Simulation summary

compound & space group & case & theory & result & measured \\
\hline
VCr₇ intermetallic & No. 123 & - & HSE06 hybrid DFT & lowest Γ-point phonon frequency excluding acoustic modes (imaginary reported as negative) 195.2 cm⁻¹ & - \\
Ca₂MgMnSe₄ (calcium magnesium manganese selenide) & No. 10 & for T = 600 K & r2SCAN meta-GGA & κL,a 1.8 W/(m K); lattice contribution to the b-axis thermal conductivity 1.6 W/(m K); κ_lat (c axis) 1.7 W/(m K) & - \\
Zr₂N (zirconium nitride) & No. 164 & - & r2SCAN meta-GGA & formation energy from the elements -1.34 eV/atom & - \\
Ni₃Zn intermetallic & No. 65 & - & r2SCAN meta-GGA & average Bader volume of Ni 11.2 Å^3; average Bader volume of Zn 10.5 Å^3 & - \\
MgBeTe₂ (magnesium beryllium telluride) & No. 122 & - & r²SCAN+rVV10 & n(Te 5s) per atom summed over filled states 1.6; normalized first moment of the occupied Te 5s projected density of states about the VBM -10.55 eV; n(Te 5p) per atom summed over filled states 4.7; normalized first moment of the occupied Te 5p projected density of states about the VBM -2.04 eV & - \\
CrTiVTe₄ (chromium titanium vanadium telluride) & No. 8 & - & r2SCAN meta-GGA & n(Cr 3d) per atom summed over filled states 4.9; centroid of the occupied Cr 3d PDOS (EF = 0) -2.34 eV; n(Ti 3d) per atom summed over filled states 2.8; centroid of the occupied Ti 3d PDOS (EF = 0) -1.99 eV; n(V 3d) per atom summed over filled states 3.9; centroid of the occupied V 3d PDOS (EF = 0) -1.64 eV & - \\
Ba₂CaYSe₄ (barium calcium yttrium selenide) & No. 10 & - & r²SCAN+rVV10 & shear modulus of elasticity 32.0 GPa; Young's modulus E 80.0 GPa; Poisson ratio (ν) 0.25; crystal density 5.07 g/cm3; bulk modulus under hydrostatic loading 53.6 GPa; universal elastic anisotropy index 1.2 & - \\
Ac₆NpO₁₂ (actinium neptunium oxide) & No. 148 & - & r2SCAN meta-GGA & electron density-of-states effective mass 19 m_0; Nc at 300 K 2.1e+21 cm⁻³; energy separation to the next conduction band of the same spin 0.00 eV; exchange splitting between the conduction band minima of the two spin channels 0.09 eV; mdh* 16 m_0; hole effective density of states (Nv) at 300 K 1.6e+21 cm⁻³ & - \\
C₉H₁₈Cl₄N₃O₂P₃ & No. 2 & - & r²SCAN+rVV10 shifted to the HSE06 gap & direct absorption edge (α = 1 μm⁻¹) 5.91 eV; calculated absorption onset energy minus bandgap 0.05 eV; direct absorption edge (α = 10 μm⁻¹) 7.47 eV; direct absorption coefficient at 589 nm 0.00 per μm; theoretical maximum power conversion efficiency of a 0.5 μm thick solar cell from direct absorption 0.0 % & - \\
Ru₅Al₃ intermetallic & No. 187 & - & HSEsol & density of electronic states g(E) within roughly 0.2 eV on either side of the Fermi level 0.461 states/eV per atom & - \\
Li₄CuNCl₂ & No. 71 & (010) face, t_film = 14.7 Å & DFT (PBEsol) & specific surface energy 0.41 J m-2 & - \\
Sc₂V₂C₃ (scandium vanadium carbide) & No. 12 & - & r2SCAN meta-GGA & mean interband ε″ (800–2500 nm) 25 & - \\
Cu₆Zn₃Ge (copper zinc germanide) & No. 11 & - & r2SCAN meta-GGA & n(Cu 3d) per atom summed over filled states 9.8; centroid of the occupied Cu 3d PDOS (EF = 0) -3.43 eV; n(Zn 3d) per atom summed over filled states 10; centroid of the occupied Zn 3d PDOS (EF = 0) -7.85 eV; n(Ge 4s) per atom summed over filled states 1.6; centroid of the occupied Ge 4s PDOS (EF = 0) -8.92 eV & - \\
Ca₂TiO₄ (calcium titanium oxide) & No. 62 & Hᵢ center & HSE06 hybrid DFT & (+/-) CTL above the VBM 4.00 eV; (+/-) CTL below the CBM 1.83 eV & - \\
thortveitite (scandium pyrosilicate) & - & (111) face & r2SCAN meta-GGA & specific surface energy 1.25 J m-2 & - \\
U2Am3O10 & C2/m & - & r²SCAN+U & n(U 6d) per atom summed over filled states 1.5; centroid of the occupied U 6d PDOS (EF = 0) -5.16 eV; n(U 5f) per atom summed over filled states 2.5; centroid of the occupied U 5f PDOS (EF = 0) -2.49 eV; n(Am 6d) per atom summed over filled states 1.2; centroid of the occupied Am 6d PDOS (EF = 0) -4.65 eV & - \\
Cu₂HgSiS₂Se₂ & No. 42 & - & DFT (PBEsol) & CBM effective mass 0.10 m_0 & - \\
Si₂P₂H₇ & No. 2 & - & DD-RSH-CAM & calculated smallest vertical gap relative to the band gap Eg, both from DD-RSH-CAM 0.37 eV & - \\
SrTcO3 & Pnma & at 600 K & r2SCAN meta-GGA & lattice thermal conductivity along the a axis within a single 100 nm grain 2.6 W/(m K); b-axis lattice thermal conductivity of a single 100 nm grain 2.3 W/(m K); intragranular κ_lat along the c axis (grain size 100 nm) 2.5 W/(m K) & - \\
trichromium silicide (Cr₃Si) & No. 223 & - & optB86b-vdW & formation energy from the elements -0.34 eV/atom & formation enthalpy = -30 kcal/mol, or -0.325 eV/atom (298 K) \\
chalcopyrite BeSiP₂ & - & - & derived from diffusion Monte Carlo on cohesion (with LDA's fixed nodes) and from the RPA on formation and cohesion (on r²SCAN's orbitals) & RPA underestimate of E_coh 0.08 eV/atom & - \\
La3IrIn & Cmmm & - & r2SCAN meta-GGA & average Bader volume of La 26.7 Å^3; average Bader volume of Ir 32.1 Å^3; average Bader volume of In 41.3 Å^3 & - \\
BeCdSSe & Pmm2 & - & r2SCAN meta-GGA & CBM effective mass 0.21 m_0 & - \\
Fe₂Ni₂Cu intermetallic & No. 12 & - & r2SCAN meta-GGA & logarithmic volume derivative of the magnetic moment 0.46; bulk modulus under hydrostatic loading 185 GPa & - \\